Within DFT (r2SCAN), SrAlSi in No. 187 is found to have a real permittivity ε′ at 633 nm of 8.8 and an imaginary part of the dielectric function at 633 nm of 5.0.
Sc2IrPt3Si4 in P-4m2 was studied in DFT (r2SCAN), where its real permittivity ε′ at 633 nm equals 5.4 and its imaginary part of the dielectric function at 633 nm equals 16.
Within r2SCAN+rVV10, Y₃Bi₂Se in No. 164 is found to have a real permittivity ε′ at 633 nm of 11 and an imaginary part of the dielectric function at 633 nm of 11.
Within DFT (r2SCAN), BaNi5Ge3 in Cmcm is found to have a real permittivity ε′ at 633 nm of -5.9 and an imaginary part of the dielectric function at 633 nm of 16.
Within DFT (r2SCAN), MgRu₅Ga₆ in No. 71 is found to have a real permittivity ε′ at 633 nm of 0.38 and an imaginary part of the dielectric function at 633 nm of 20.
Pt₄Cu₅Al in No. 2 was studied in DFT (r2SCAN), where its real permittivity ε′ at 633 nm equals -5.1 and its imaginary part of the dielectric function at 633 nm equals 21.
Within DFT (r2SCAN), Ti3Ru2Pd in P4/mmm is found to have a real permittivity ε′ at 633 nm of 11 and an imaginary part of the dielectric function at 633 nm of 23.
CaLa₂Pd₄As₄ in No. 47 was studied in DFT (r2SCAN), where its real permittivity ε′ at 633 nm equals 4.8 and its imaginary part of the dielectric function at 633 nm equals 14.